First-principles data

| formula | space group | method | result |
|---|---|---|---|
| cubic BiMg23Sr6 | #225 | r2SCAN, quasi-harmonic to first order | mean linear thermal expansion coefficient at 300 K from r2SCAN 20.2 ppm/K; thermodynamic Gruneisen parameter γ_th at T = 300 K from the r2SCAN meta-GGA 1.27; isochoric temperature derivative of pressure at 300 K from r2SCAN 1.79 MPa/K |
| wurtsalt N2ZnZr | #156 | r2SCAN, quasi-harmonic to first order | mean linear thermal expansion coefficient at 300 K from r2SCAN 8.1 ppm/K; average linear thermal expansion coefficient from 300 to 1000 K calculated with r2SCAN 9.4 ppm/K; thermodynamic Gruneisen parameter γ_th at T = 300 K from the r2SCAN meta-GGA 1.74; isochoric temperature derivative of pressure at 300 K from r2SCAN 4.57 MPa/K |